According to r²SCAN+U, the rubidium nickel oxide Rb9Ni8O17 (space group P1, triclinic) has an average volume per atom of 20 Å^3/atom.